DFT results

NbS in I4_1md by r²SCAN → small-sphere absorption in water over the 400–700 nm range 14 μm²/μm³, small-sphere absorption in water over the 700–1350 nm range 6.5 μm²/μm³
Sr2PtCu3Sb4 in P-4m2 by r²SCAN → small-sphere absorption in water over the 400–700 nm range 18 μm²/μm³, small-sphere absorption in water over the 700–1350 nm range 9.5 μm²/μm³
AgSb5 in Cmmm by r2SCAN+rVV10 → small-sphere absorption in water over the 400–700 nm range 6.6 μm²/μm³, small-sphere absorption in water over the 700–1350 nm range 2.0 μm²/μm³
Sc5Au3 in P6_3/mcm by r²SCAN → small-sphere absorption in water over the 400–700 nm range 20 μm²/μm³, small-sphere absorption in water over the 700–1350 nm range 6.1 μm²/μm³
Y4AsTe3 in Cmmm by r2SCAN+rVV10 → small-sphere absorption in water over the 400–700 nm range 16 μm²/μm³, small-sphere absorption in water over the 700–1350 nm range 17 μm²/μm³
BaPdSi3 in I4mm by r²SCAN → small-sphere absorption in water over the 400–700 nm range 14 μm²/μm³, small-sphere absorption in water over the 700–1350 nm range 6.3 μm²/μm³
Ni2Pd2Pt in Immm by r²SCAN → small-sphere absorption in water over the 400–700 nm range 15 μm²/μm³, small-sphere absorption in water over the 700–1350 nm range 2.9 μm²/μm³
V4CrRu in Cmmm by r²SCAN → small-sphere absorption in water over the 400–700 nm range 7.9 μm²/μm³, small-sphere absorption in water over the 700–1350 nm range 3.6 μm²/μm³
Sr2CuAg3Sn4 in P-4m2 by r²SCAN → small-sphere absorption in water over the 400–700 nm range 24 μm²/μm³, small-sphere absorption in water over the 700–1350 nm range 6.2 μm²/μm³
Ni6GaAl in P4/mmm by r²SCAN → small-sphere absorption in water over the 400–700 nm range 17 μm²/μm³, small-sphere absorption in water over the 700–1350 nm range 3.0 μm²/μm³
Sc3GaC in Pm-3m by r²SCAN → small-sphere absorption in water over the 400–700 nm range 9.8 μm²/μm³, small-sphere absorption in water over the 700–1350 nm range 4.1 μm²/μm³
SrAg2GaGe in I4mm by r²SCAN → small-sphere absorption in water over the 400–700 nm range 21 μm²/μm³, small-sphere absorption in water over the 700–1350 nm range 7.4 μm²/μm³
LaSi5 in C2/m by r²SCAN → small-sphere absorption in water over the 400–700 nm range 10 μm²/μm³, small-sphere absorption in water over the 700–1350 nm range 4.7 μm²/μm³
AgAuIn2Se4 in I-42m by r2SCAN+rVV10 → small-sphere absorption in water over the 400–700 nm range 7.7 μm²/μm³, small-sphere absorption in water over the 700–1350 nm range 3.3 μm²/μm³
D019 Mg3Al by r²SCAN → small-sphere absorption in water over the 400–700 nm range 5.6 μm²/μm³, small-sphere absorption in water over the 700–1350 nm range 1.5 μm²/μm³
Ca4PtAu3 in Pmm2 by r²SCAN → small-sphere absorption in water over the 400–700 nm range 24 μm²/μm³, small-sphere absorption in water over the 700–1350 nm range 10 μm²/μm³
CsAuCl3 in Pm-3m by r2SCAN+rVV10 → small-sphere absorption in water over the 400–700 nm range 9.2 μm²/μm³, small-sphere absorption in water over the 700–1350 nm range 47 μm²/μm³
SrZn2InSn in I4mm by r²SCAN → small-sphere absorption in water over the 400–700 nm range 12 μm²/μm³, small-sphere absorption in water over the 700–1350 nm range 6.3 μm²/μm³
Ca2Ni4InSb3 in P-4m2 by r²SCAN → small-sphere absorption in water over the 400–700 nm range 25 μm²/μm³, small-sphere absorption in water over the 700–1350 nm range 8.1 μm²/μm³
Ni5Rh4 in I4/mmm by r²SCAN → small-sphere absorption in water over the 400–700 nm range 10 μm²/μm³, small-sphere absorption in water over the 700–1350 nm range 2.6 μm²/μm³
Sc6AlSn2 in P-62m by r²SCAN → small-sphere absorption in water over the 400–700 nm range 18 μm²/μm³, small-sphere absorption in water over the 700–1350 nm range 4.2 μm²/μm³
Ti2Pt3Cu2 in C2/m by r²SCAN → small-sphere absorption in water over the 400–700 nm range 9.7 μm²/μm³, small-sphere absorption in water over the 700–1350 nm range 4.4 μm²/μm³
La5Al5Sn in P-6m2 by r²SCAN → small-sphere absorption in water over the 400–700 nm range 13 μm²/μm³, small-sphere absorption in water over the 700–1350 nm range 4.3 μm²/μm³
Ca3Zn8Al in R3m by r²SCAN → small-sphere absorption in water over the 400–700 nm range 10 μm²/μm³, small-sphere absorption in water over the 700–1350 nm range 2.9 μm²/μm³